Simulation summary

## Pb2PdF6 in Cmce
r2SCAN meta-GGA results
c-axis hole effective mass: 20 m0
b-axis hole mass mh,b: 20 m0

## Li5NCl2 in R-3m, temp. 300 K
r2SCAN meta-GGA results
a-axis lattice thermal conductivity of a single 100 nm grain: 2.5 W/(m K)
b-axis lattice thermal conductivity of a single 100 nm grain: 2.5 W/(m K)
κL ∥ c (within one 100 nm grain): 1.4 W/(m K)

## FeCo2Zn in Fm-3m
HISS results
D(E) averaged from about 0.4 eV below to about 0.4 eV above EF: 0.403 states/eV per atom
spin polarization near EF: -48.60 %
highest spin moment of any atom: 3.224 μB

## La6Ir3Sb in P2_1/m
r2SCAN meta-GGA results
bare plasma frequency ωpl: 1.65 eV
RMS Fermi velocity: 2.31 ×10⁵ m/s
resistivity–mean free path product (ρλ): 44.9 ×10⁻¹⁶ Ω m²
minimum plasma frequency: 1.39 eV
plasma frequency along the direction where it is highest: 1.88 eV
figure of merit ρλ along the optimal transport axis: 34.5 ×10⁻¹⁶ Ω m²

## Y2Rh5P2 in P4/mmm
r2SCAN meta-GGA results
remark: metallic, and in good metals electrons carry most of the heat
Pugh's ratio B/G: 1.87
longitudinal sound velocity vL: 5.60 km s⁻¹
transverse elastic wave velocity vt: 3.13 km s⁻¹
mean sound speed: 3.48 km s⁻¹
T_Debye: 411 K
minimum lattice thermal conductivity κ_min: 1.0 W/(m K)

## Pt4CuZn8 in Pmm2
r2SCAN meta-GGA results
shortest Cu–Zn bond length: 2.35 angstrom
smallest zinc–zinc separation d_min: 2.55 angstrom
shortest Pt–Zn bond length: 2.56 angstrom

## holmium aluminum borate in R32, Zr_Ho
r2SCAN with HSE06 band edges results
ZPL position for hole capture by a center of charge 0: 4.72 eV
relaxation energy for hole capture in charge state 0: 1.07 eV
average phonon energy ⟨ħω⟩ for hole trapping at a defect of charge 0: 87 meV
Huang–Rhys factor S (lower bound, hole capture, q = 0): 12.3
crossing-point barrier for nonradiative multiphonon hole capture by the center in charge state 0: 3.12 eV
luminescence band maximum for radiative capture of a hole by the defect with charge 0: 3.65 eV

## Y6NS5 in C2/m
r2SCAN meta-GGA results
ε2 at 3 eV excluding the intraband (Drude) term: 1.6
ε2 at 5 eV excluding the intraband (Drude) term: 4.6

## BaSrAu in I4mm
r2SCAN+rVV10 results
distance to the convex hull: 26 meV/atom
cohesive energy per atom: 3.18 eV/atom
ρ: 6.19 g/cm³
SOC-corrected formation energy: -0.518 eV/atom

## YNb2Co2 in I4/mmm
r2SCAN meta-GGA results
Y-site Vzz: 2.49 ×10²¹ V/m²
(Vxx − Vyy)/Vzz at the Y site: 0.00
Nb-site Vzz: 8.14 ×10²¹ V/m²
(Vxx − Vyy)/Vzz at the Nb site: 0.00
magnitude of the Nb quadrupole coupling constant: 63.0 MHz
highest nuclear quadrupole resonance frequency of niobium: 10.5 MHz

## TaZn7 in Fm-3m
HSE06 hybrid DFT results
calculated VBM–CBM gap: 0.0 eV

## Mg4Rh3Ag in I4/mmm
r2SCAN meta-GGA results
mean Mg Bader volume: 5.3 Å³
mean Rh Bader volume: 25.8 Å³
mean Ag Bader volume: 23.9 Å³

## Ba10CaLa in I4/mmm, under biaxial strain of -1% in the (100) plane
MACE-MPA-0 (machine-learned potential) results
lowest zone-center optical phonon frequency (negative if imaginary): 26.20 cm-1

## La2NiPuO8 in P-1
r2SCAN+U shifted to the HSE06 gap results
refractive index in the long-wavelength limit: 2.32
high-frequency dielectric constant ε∞: 5.38
n(589 nm): 2.51
long-wavelength birefringence: 0.389
birefringence at a wavelength of 589 nm: 0.497
absorption threshold for vertical transitions at α = 1 μm⁻¹: 2.56 eV

## CdSnSbP in Cc, electrons in the conduction band
HSE06 + spin-orbit coupling results
maximum power factor per unit relaxation time (PF/τ) at 300 K: 0.86 ×10¹⁰ W/(m K² s)
maximum power factor per unit relaxation time (PF/τ) at 600 K: 6.2 ×10¹⁰ W/(m K² s)
maximum power factor per unit relaxation time (PF/τ) at 900 K: 21 ×10¹⁰ W/(m K² s)

## La2MgCoTe in P4/mmm
r2SCAN+rVV10 results
ρλ product along the least favorable axis: 23.7 ×10⁻¹⁶ Ω m²

## beta-copper(II) hypophosphite
r2SCAN+rVV10 results
mean Cu Bader volume: 9.7 Å³
mean H Bader volume: 9.0 Å³
mean P Bader volume: 4.7 Å³
mean O Bader volume: 14.5 Å³

## LiTi2O4 in P2/m
r2SCAN+U results
remark: In frozen waves, with the same functional and other k-points, the mode nearest to the one at 513i cm⁻¹ lies at 491i, so that frequency is doubtful; In frozen waves, with the same functional and other k-points, the mode nearest to the one at 36 cm⁻¹ lies at 74, so that frequency is doubtful
linear strain along a (%) per 1% increase in volume: 0.38
percent change in lattice parameter b per 1% change in volume: 0.33
Δc/c (%) per 1% ΔV/V: 0.29

## V3O5F in P-1
r2SCAN+U results
distance to the convex hull: 11 meV/atom
ρ: 4.53 g/cm³

## YTi2Ge2 in I4/mmm
r2SCAN meta-GGA results
lowest zone-center optical phonon frequency (negative if imaginary): 140.3 cm-1
phonon-limited in-plane resistivity ρab at 300 K: 30.30 μΩ-cm
c-axis electron-phonon resistivity at 300 K: 25.24 μΩ-cm
λ: 0.319
electron mean free path (EMFP) at 300 K: 5.003 nm

## KAg5S3 in P-62c, S vacancy, site 6h at 0.09 0.87 0.25, in the growth that favours it most
r2SCAN with HSE06 band edges results
remark: further charges may be stable
E_form at the VBM (q = +2): 1.98 eV
E_form at the VBM (q = +1): 1.14 eV
E_form at the VBM (q = 0): 1.49 eV

## BaCaN in R3m
r2SCAN+rVV10 results
mean Ba Bader volume: 33.1 Å³
mean Ca Bader volume: 31.2 Å³
mean N Bader volume: 21.4 Å³

## Mg3Pd2Zn4 in C2/m
r2SCAN meta-GGA results
smallest zinc–zinc separation d_min: 2.51 angstrom
shortest Pd–Zn bond length: 2.56 angstrom
shortest Mg–Pd bond length: 2.64 angstrom
shortest Mg–Zn bond length: 2.73 angstrom

## Sr3Pd7Ag2 in R-3m
r2SCAN meta-GGA results
reflectivity (450 nm): 50 %
reflectivity (550 nm): 58 %
reflectivity (633 nm): 58 %
reflectivity (650 nm): 58 %

## C7H13EuN2O12 in P-1
r2SCAN+rVV10 results
stiffness matrix element C44: 5.5 GPa
stiffness matrix element C55: 3.0 GPa
stiffness matrix element C66: 21.3 GPa
stiffness matrix element C14: 0.6 GPa
stiffness matrix element C15: 0.6 GPa
stiffness matrix element C16: -1.1 GPa

## silver aluminum telluride in I-42d, temperature: 300
r2SCAN+rVV10 results
κL along the highest-κ direction at 300 K (r2SCAN, BTE): 1.56 W/(m K)
directionally averaged lattice thermal conductivity κl at 300 K for a monoisotopic composition (Peierls–Boltzmann equation, r2SCAN): 1.52 W/(m K)
4-phonon to total scattering rate ratio for heat-carrying modes (phonon BTE, r2SCAN, 300 K): 26.0 %
mean free path above which phonons carry half of the heat at 300 K (Boltzmann transport, r²SCAN): 47.0 nm
lattice thermal conductivity κa at 300 K from r2SCAN BTE calculations: 1.56 W/(m K)
κph(300 K) parallel to b from the Peierls–Boltzmann equation at the r²SCAN level: 1.56 W/(m K)

## In4B9Se9 in P-1
r2SCAN meta-GGA results
ρ: 3.68 g/cm³
decomposition energy ΔEd (compound minus competing phases): 129 meV/atom
cohesive energy per atom: 4.28 eV/atom

## CrSnRuO6 in P4_2nm
r2SCAN+U results
d(log moment)/d(log volume): 0.48
bulk modulus (K): 217 GPa

## CsKAg2Te2 in P-3m1, temperature: 300, bands: hse06, carriers: holes, doping: 19
strained cells' stresses (r2SCAN+rVV10) results
longitudinal elastic constant cl (input to AMSET): 50 GPa

## Nb2S9 in P-1
r2SCAN + spin-orbit coupling results
remark: The undoped crystal's own electrons and holes change the coefficient by 10 μV/K or more up to 10¹⁸ per cm³ at 900 K, and the second set's often at heavier doping and lower temperature too. Those values hang on the gap, and on giving electrons and holes the same relaxation time. r2SCAN usually makes a gap too narrow. HSE06 gives these bands a gap of 2.04 eV
Seebeck coefficient α (undoped, direction of maximum σ, T = 600 K): -685 uV/K
Seebeck coefficient α (undoped, direction of maximum σ, T = 900 K): -467 uV/K
thermopower S at 600 K (undoped, direction of second-highest electrical conductivity): -517 uV/K
thermopower S at 900 K (undoped, direction of second-highest electrical conductivity): -398 uV/K

## Ca2PdCu3As4 in P-4m2
r2SCAN meta-GGA results
bandwidth of hyperbolic dispersion: 0.08 eV
mean interband ε″ (800–2500 nm): 32

## CaPt6B4 in P-3m1
r2SCAN meta-GGA results
bare plasma frequency ωpl: 4.29 eV
RMS Fermi velocity: 6.23 ×10⁵ m/s
resistivity–mean free path product (ρλ): 17.6 ×10⁻¹⁶ Ω m²
minimum plasma frequency: 3.96 eV
plasma frequency along the direction where it is highest: 4.45 eV
figure of merit ρλ along the optimal transport axis: 17.0 ×10⁻¹⁶ Ω m²